Computed values

Q: What does DFT-r2SCAN give for Cd3IrO6 (R-3)?
A: The ρ is 7.78 g cm⁻³, the energy relative to the most stable decomposition products is 30 meV/atom and the cohesion energy is 3.79 eV per atom.

Task: estimate the DFT-r2SCAN result for NaMgGa4 (Immm).
Answer: ρ 4.67 g cm⁻³, energy relative to the most stable decomposition products 27 meV/atom, cohesion energy 2.52 eV per atom and density of states at the Fermi level 0.22 per eV per atom

Q: What does DFT-r2SCAN give for La8Ru2C (C2/m)?
A: The ρ is 6.49 g cm⁻³.

Task: estimate the a learned potential result for amorphous Si52Mg43Y5 oxide.
Answer: mass density 2.754 g cm⁻³, number density n 77.778 atoms/nm³ and average coordination number of the cations 4.471

Task: estimate the r2SCAN+rVV10 result for amorphous La-doped SiO2 (7 cation % La) (remark: a learned potential made the glass; the cells have voids).
Answer: mass density 2.48 g cm⁻³

Q: What does DFT-r2SCAN give for Mg3CdHfO6 (R3m)?
A: The ρ is 5.281 g cm⁻³, the average distance from each atom to its closest neighbor is 1.965 Å, the unit-cell parameter a is 3.417 Å, the c lattice constant is 42.91 Å and the mean distance between the hafnium site and the 5 closest atoms is 2.009 Å.

Q: What does r2SCAN+rVV10 give for Ru2TiSn (P63/mmc)?
A: The ρ is 9.18 g cm⁻³, the energy relative to the most stable decomposition products is 483 meV/atom, the cohesion energy is 5.63 eV per atom and the density of states at the Fermi level is 0.99 per eV per atom.

Q: What does DFT-r2SCAN give for Sr3Ag10S2F4 (I4/mmm)?
A: The ρ is 7.28 g cm⁻³, the energy relative to the most stable decomposition products is 18 meV/atom and the density of states at the Fermi level is 0.16 per eV per atom.

Q: What does DFT-HSE06 give for CsK4CuO2S (P4/mmm)?
A: The ρ is 2.695 g cm⁻³, the average distance from each atom to its closest neighbor is 2.496 Å, the unit-cell parameter a is 5.245 Å, the c lattice constant is 9.337 Å and the mean distance between the cesium site and the 2 closest atoms is 2.880 Å.

Task: estimate the DFT-r2SCAN result for WRu3Si2 (P-3m1).
Answer: ρ 11.26 g cm⁻³, energy relative to the most stable decomposition products 231 meV/atom, cohesion energy 6.27 eV per atom and density of states at the Fermi level 0.80 per eV per atom

Q: What does DFT-r2SCAN give for Sc2GaSn3 (I41/amd)?
A: The ρ is 6.47 g cm⁻³, the energy relative to the most stable decomposition products is 34 meV/atom, the cohesion energy is 3.92 eV per atom and the density of states at the Fermi level is 0.44 per eV per atom.

Task: estimate the optB86b-vdW result for Pb2Se3 (P-3m1).
Answer: ρ 7.75 g cm⁻³, energy relative to the most stable decomposition products 175 meV/atom and density of states at the Fermi level 0.43 per eV per atom

Q: What does DFT-r2SCAN give for α-tellurium dioxide?
A: The ρ is 5.86 g cm⁻³, the energy relative to the most stable decomposition products is -63 meV/atom and the cohesion energy is 3.71 eV per atom.
In the lab, it shows a density of 5.9 g/cm³ (paratellurite, single crystal, 293 K) and a cohesive energy of 3.57 eV per atom (heats of formation).

Q: What does r2SCAN+rVV10 give for amorphous Ta-Ge-O (cation ratio Ta:Ge = 58:42) (remark: a learned potential made the glass)?
A: The mass density is 5.973 g cm⁻³, the Young's modulus of elasticity is 71.094 GPa, the average coordination number of the cations is 4.984, the average distance between bonded atoms is 1.879 Å and the formation energy E_f is -2.513 eV per atom.

Q: What does DFT-HSE06 give for Cs2SrCaBr6 (Fm-3m)?
A: The ρ is 3.584 g cm⁻³, the average distance from each atom to its closest neighbor is 3.140 Å, the unit-cell parameter a is 11.74 Å and the mean distance between the bromine site and the 2 closest atoms is 2.935 Å.

Q: What does r2SCAN+rVV10 give for amorphous Ge-Ti-Si-Ta-O (cation ratio Ge:Ti:Si:Ta = 33:27:24:16) (remark: a learned potential made the glass)?
A: The mass density is 3.89 g cm⁻³.